Calculated properties

TiCu3Se4 (P-43m, cubic)
functional: r2SCAN meta-GGA
shear modulus: 15 GPa
Young's modulus: 39 GPa

C8H6Cl3NO (Pc)
functional: r2SCAN+rVV10
shear modulus: 6.9 GPa
Young's modulus: 18.0 GPa
Poisson ratio: 0.29
density: 1.81 g/cm³
hydrostatic bulk modulus: 13.7 GPa
universal anisotropy index: 3.1

Rh4CaSr2As3 (P-4m2, tetragonal)
functional: r2SCAN meta-GGA
shear modulus: 44.3 GPa
Young's modulus: 116 GPa
Poisson ratio: 0.31
density: 7.23 g/cm³
hydrostatic bulk modulus: 102 GPa
universal anisotropy index: 0.22

IrPtMgO6 (P-31c, trigonal)
functional: r2SCAN meta-GGA
shear modulus: 65.2 GPa
Young's modulus: 168 GPa
Poisson ratio: 0.29
density: 8.43 g/cm³
hydrostatic bulk modulus: 123 GPa
universal anisotropy index: 0.63